We ran r2SCAN with spin–orbit coupling on TlCuVCl5 (space group C2/c) and found that its m_orb(Cu) for M ∥ b is 0.018 Bohr magnetons and its m_orb(V) for M ∥ b is -0.033 Bohr magnetons.
We ran r2SCAN with spin–orbit coupling on Ti5VFe4 intermetallic (space group P4/mmm, no. 123) and found that its μ_orb of V (spins ∥ c) is -0.019 Bohr magnetons and its orbital moment μL of V for spins parallel to the a axis is -0.019 Bohr magnetons.
When CuCr2S4 (space group Fd-3m) is calculated with r2SCAN with spin–orbit coupling, the orbital moment μL of Cu for spins parallel to the a axis is 0.018 Bohr magnetons and the orbital moment μL of Cr for spins parallel to the a axis is -0.019 Bohr magnetons.
We ran r2SCAN with spin–orbit coupling on MnNiRh4Ga2 intermetallic (space group P4/mmm, no. 123) and found that its μ_orb of Ni (spins ∥ c) is 0.083 Bohr magnetons and its orbital moment μL of Ni for spins parallel to the a axis is 0.085 Bohr magnetons.
When CuInCr4Te8 (space group F-43m) is calculated with r2SCAN with spin–orbit coupling, the orbital moment μL of Cu for spins parallel to the a axis is 0.003 Bohr magnetons and the orbital moment μL of Cr for spins parallel to the a axis is 0.016 Bohr magnetons.
When Cs2KVF6 (space group R-3m) is calculated with r2SCAN with spin–orbit coupling, the μ_orb of V (spins ∥ c) is -0.025 Bohr magnetons and the orbital moment μL of V for spins parallel to the a axis is -0.038 Bohr magnetons.
When Suzuki-type Li6VCl8 is calculated with r2SCAN with spin–orbit coupling, the μ_orb of V (spins ∥ c) is -0.022 Bohr magnetons and the orbital moment μL of V for spins parallel to the a axis is -0.022 Bohr magnetons.
We ran r2SCAN with spin–orbit coupling on CaLa12Co6 intermetallic (space group Im-3, no. 204) and found that its m_orb(La) for M ∥ b is -0.002 Bohr magnetons, its m_orb(Co) for M ∥ b is 0.035 Bohr magnetons, its orbital moment μL of La for spins parallel to the a axis is -0.003 Bohr magnetons and its orbital moment μL of Co for spins parallel to the a axis is 0.038 Bohr magnetons.